Computed values

Within r²SCAN+U, orthorhombic GdTiTaO6 (gadolinium titanium tantalum oxide) in Pna21 (temperature: 300) is found to have a four-phonon contribution to the total scattering rate of heat-carrying phonons at 300 K (BTE, r2SCAN+U) of 4.1 % and a phonon mean free path at 50% cumulative lattice thermal conductivity at 300 K (BTE, r2SCAN+U) of 44.5 nm.
Within r²SCAN+U, BaCo2Mn2O8 in C2/m (temperature: 300) is found to have a four-phonon contribution to the total scattering rate of heat-carrying phonons at 300 K (BTE, r2SCAN+U) of 6.0 % and a phonon mean free path at 50% cumulative lattice thermal conductivity at 300 K (BTE, r2SCAN+U) of 39.6 nm.
Within r²SCAN+U, spinel ZnFe2O4 (temperature: 300) is found to have a four-phonon contribution to the total scattering rate of heat-carrying phonons at 300 K (BTE, r2SCAN+U) of 5.9 % and a phonon mean free path at 50% cumulative lattice thermal conductivity at 300 K (BTE, r2SCAN+U) of 166.1 nm.